Within r²SCAN, Mg3Rh4Sn4 [Immm] is found to have a mean Mg Bader volume of 6.2 Å3, a mean Rh Bader volume of 24.9 Å3 and a mean Sn Bader volume of 21.0 Å3.
La$_2$PdGa$_4$Al$_3$ [P$\bar{4}$m2, tetragonal] was studied in r²SCAN, where its reflectance at 450 nm equals 57 %, its reflectance at 550 nm equals 63 %, its reflectance at 633 nm equals 66 % and its reflectance at 650 nm equals 66 %.
Within r²SCAN+U, Bi$_2$CoPdO$_5$ [P2/m, monoclinic] is found to have a formation energy of -1.1 eV atom⁻¹.
Within r²SCAN, Heusler LiNi$_2$Ge is found to have a reflectance at 450 nm of 40 %, a reflectance at 550 nm of 49 %, a reflectance at 633 nm of 52 % and a reflectance at 650 nm of 53 %.
Within r²SCAN+SOC, p-type carriers in beta-BaZn$_2$As$_2$ [I4/mmm, tetragonal] (remark: The undoped crystal's own electrons and holes change the coefficient by 10 μV/K or more up to 10¹⁹ per cm³ at 300 K, up to 10²⁰ at 600 K and up to 10²⁰ at 900 K, and the second set's often at heavier doping and lower temperature too. Those values, of which some even have their sign reversed, hang on the overlap, and on giving electrons and holes the same relaxation time. r2SCAN can close a real gap. HSE06 gives these bands a gap of 0.27 eV) is found to have a Seebeck coefficient at room temperature and a carrier concentration of 1e+18 cm⁻³ of -3 μV K⁻¹, a Seebeck coefficient at room temperature and a carrier concentration of 1e+19 cm⁻³ of 83 μV K⁻¹, a Seebeck coefficient at room temperature and a carrier concentration of 1e+20 cm⁻³ of 61 μV K⁻¹ and a Seebeck coefficient at room temperature and a carrier concentration of 1e+21 cm⁻³ of 44 μV K⁻¹.
Within r²SCAN+D3(BJ), C$_{13}$H$_6$Cl$_2$N$_3$O$_2$ [P2$_1$/c, monoclinic] (-4.5% (001) biaxial strain) is found to have a calculated minimum vertical band gap of 0.879 eV.
Within r²SCAN, Mg$_3$MnTa$_2$N$_6$ [C2/m, monoclinic] is found to have a magnitude of the Mn spin magnetic moment with spin-orbit coupling of 3.95 Bohr magnetons.
Within r²SCAN+U, NiB$_4$O$_7$(110) [Cmcm, orthorhombic] (terminated by BO over 3 O, from the bulk band edges) is found to have a surface electron affinity χ of 3.8 eV.
CuRh$_5$Se$_8$ [F$\bar{4}$3m, cubic] was studied in r²SCAN, where its density of states at the Fermi energy equals 0.46 per eV per atom.
Within r²SCAN, Ta$_2$VRh [Ama2, orthorhombic] is found to have a Re ε$_r$ at 633 nm wavelength of -4.3 and an imaginary dielectric function ε$_2$(633 nm) of 42.
Pt$_5$AgP$_2$ [Immm, orthorhombic] was studied in r²SCAN, where its mean Pt Bader volume equals 17.3 Å3, its mean Ag Bader volume equals 16.9 Å3 and its mean P Bader volume equals 11.7 Å3.
Within r²SCAN, Ca2Au3GaAl4 [P-4m2] is found to have a L* (CIELAB colour) of 84, a CIELAB a* of 3, a CIELAB b* of 9 and a CIELAB chroma C* of 10.
Nb$_2$AsP [Pc, monoclinic] (shear strain of +1.8% between the [100] and [010] directions) was studied in r²SCAN, where its wavenumber of the lowest-lying optical phonon at the Brillouin zone centre (negative if imaginary) equals 142.2 cm-1.
Within r²SCAN+rVV10, La$_2$AgAs [Cmcm, orthorhombic] is found to have a ρλ figure of merit along the worst transport axis of 82.2 ×10⁻¹⁶ Ω m² and a degree of spin polarization of the current of -29 %.
Within r²SCAN+U+rVV10, rhombohedral cesium zinc chromium bromide (CsZn2CrBr8) [R-3, no. 148] is found to have a Zn–Br nearest-neighbor distance of 2.33 Å, a Cr–Br nearest-neighbor distance of 2.52 Å and a Cs–Br nearest-neighbor distance of 3.77 Å.
Within r²SCAN+rVV10, Ho6RhBi2 [P-62m] is found to have an abs(m$_s$) on Rh (SOC, no 4f moments) of 0.15 Bohr magnetons and a total spin magnetization (SOC included, 4f moments excluded) of 2.98 μB per formula unit.
Ca$_5$InAl$_2$(101) [I4/mcm, tetragonal] (terminated by Ca over In and, on the other side, terminated by Al over Ca and Ca) was studied in r²SCAN, where its surface energy averaged over both terminations equals 0.75 J/m2 and its mean direction-averaged surface stress (tensile positive) equals 0.0 N/m.
Within r²SCAN+U and HSE06, BaFe2(P2O7)2 [P-1] is found to have a maximum polar-mode LO frequency ω$_{LO}$ of 1275 cm-1.
The (010) surface of BaO3 [Aea2] (ending in O over BaO, from the bulk band edges) was studied in r²SCAN, where its surface electron affinity χ equals 1.8 eV.
Within r²SCAN with the coupling to phonons, ScTi$_4$N$_5$ [R$\bar{3}$m, rhombohedral] is found to have an electronic heat capacity coefficient calculated with r2SCAN, after any correction for spin-orbit interaction of 14.64 mJ/(mol K²).
Rh3Te2 on ZnO(0001) was studied in r²SCAN, where its interface energy per unit area equals 1.17 J/m2.
Within r²SCAN, Y3ZrP4 [Cmmm] is found to have a zz component of the Zr electric-field-gradient tensor in its principal axis system of 1.12 ×10²¹ V/m², a Zr-site field-gradient asymmetry parameter of 0.92, a Zr quadrupolar coupling constant C$_Q$ (absolute value) of 4.78 MHz and a highest-frequency Zr NQR line of 1.28 MHz.
Within HSE, promethium substituting for barium (PmBa) in BaTi$_2$O$_5$ (BT2) [Pnma, orthorhombic] (remark: further charges may be stable; 4f levels left out) is found to have an ε(0/+) − E$_v$ of 4.08 eV and an E$_c$ − ε(0/+) of 0.45 eV.
Within HSE, fluorine substituting for oxygen (FO) in Zn$_2$AlO$_2$N [Cmc2$_1$, orthorhombic] is found to have an ε(0/+) − E$_v$ of 3.26 eV and an E$_c$ − ε(0/+) of 0.05 eV.
Within r²SCAN, CdSnPAs [I212121] is found to have a lattice constant a of 6.000 Å, a cell length b of 6.062 Å, a lattice parameter c of 11.83 Å, a ρ of 5.204 g/cm^3, a ⟨d$_{NN}$⟩ of 2.568 Å and a mean bond length at the Sn site for 4-fold coordination of 2.575 Å.
CsDySb$_2$Te$_5$ [Pnma, orthorhombic] was studied in r²SCAN, where its ρ equals 5.74 g/cm^3 and its E$_{compound}$ − E$_{competing}$ phases equals 5 meV per atom.
Within r²SCAN+D3(BJ), C$_{20}$H$_{12}$F$_2$N$_4$O$_4$ [C2/c, monoclinic] (remark: doubtful) is found to have a direction-averaged hole mass m$_h$ (harmonic mean) of 9.224 m₀.
Li$_2$TlPS$_4$ [I$\bar{4}$2m, tetragonal] was studied in r²SCAN, where its energy above the convex hull equals 6 meV per atom, its atomisation energy per atom equals 3.44 eV atom⁻¹, its ρ equals 3.60 g/cm^3 and its formation energy per atom including spin-orbit coupling equals -0.869 eV atom⁻¹.
Within r²SCAN, Ra$_2$MgB$_6$O$_{12}$ [R$\bar{3}$, rhombohedral] is found to have a mean atomic volume of 12 Å^3/atom.
Within HSE06+SOC, electron transport in forsterite (dimagnesium silicate) [Pnma, orthorhombic] is found to have a Seebeck coefficient at room temperature and a carrier concentration of 1e+18 cm⁻³ of -382 μV K⁻¹, a Seebeck coefficient at room temperature and a carrier concentration of 1e+19 cm⁻³ of -193 μV K⁻¹ and a Seebeck coefficient at room temperature and a carrier concentration of 1e+20 cm⁻³ of -58 μV K⁻¹.
Within r²SCAN, Y$_3$Ru$_2$Cu [P4/mmm, tetragonal] is found to have a L* (CIELAB colour) of 79, a CIELAB a* of -5, a CIELAB b* of 12 and a CIELAB chroma C* of 13.
Within r²SCAN+rVV10 shifted to the HSE06 gap, BaSbSe$_2$F [P$\bar{1}$, triclinic] is found to have a calculated blueshift of the absorption onset from the bandgap of 0.28 eV, an E$_{onset}$ (direct absorption, α = 10/μm) of 2.45 eV, a direct absorption coefficient at 589 nm of 0.00 per μm and a photovoltaic efficiency limit of a 0.5 μm film from direct optical transitions of 16.5 %.